r2SCAN predicts that Sm5Ga3 in I4/mcm has a conventional cell volume of 869.8 Å³ and a number of formula units Z of 4.

r2SCAN+U, at 300 K with vibrations predicts that cubic Ca₃Cr₂Si₃O₁₂ in Ia3̄d, no. 230 has a conventional cell volume of 1750 Å³, a number of atoms in the cell of 160 and a volume per atom of 10.94 Å³.

r2SCAN predicts that Ta5VMn4 in P4/mmm has a volume of the conventional unit cell of 144.5 Å³ and a number of formula units Z of 1.

r2SCAN predicts that MoRhSi2 in P21 has a conventional cell volume (Z = 2) of 109.8 Å³.

HSE06 predicts that rhombohedral VSnO₂ in R3̄m, no. 166 has a unit cell volume (hexagonal axes) of 162.8 Å³, a number of formula units Z of 3 and a volume per atom of 13.57 Å³.

PBEsol predicts that iridium has a unit cell volume (4 atoms) of 56.32 Å³.

HSE06 gives tetragonal CuZn₂AlS₄ in I4̄, no. 82 a volume of the unit cell of 308.8 Å³ and a number of atoms in the cell of 16.

PBE+D3 gives Ni3Sn4 in C2/m a unit cell volume of 247.5 Å³ and a number of atoms in the cell of 14.

r2SCAN predicts that tetragonal KB₅C in I4/mmm, no. 139 has a unit cell volume of 280.0 Å³ and a number of formula units Z of 4.

PBEsol gives tetragonal Ge₃Si in P4̄m2, no. 115 a conventional cell volume of 177.5 Å³, a number of formula units Z of 2 and a volume per atom of 22.18 Å³.

HSE06 gives rhombohedral MgCrBr₆ in R3̄, no. 148 a volume of the unit cell (hexagonal axes, Z = 3) of 629.5 Å³.

PBE gives trigonal Ti₂CN in P3̄m1, no. 164 a unit cell volume of 39.80 Å³, a number of formula units Z of 1 and a volume per atom of 9.949 Å³.

r2SCAN gives rhombohedral CaCdGe₂O₆ in R3, no. 146 a volume of the conventional unit cell (hexagonal axes, 30 atoms) of 344.4 Å³.

r2SCAN+U+rVV10 predicts that BiCo2GaO5 in P21/c has a unit cell volume of 471.2 Å³ and a number of formula units Z of 4.

PBEsol gives Cu2SiTe4 in I-42m a conventional cell volume (14 atoms) of 367.6 Å³.

PBEsol predicts that orthorhombic Rh₂B in Pnma, no. 62 has a volume of the unit cell of 134.4 Å³, a number of atoms in the cell of 12 and a volume per atom of 11.20 Å³.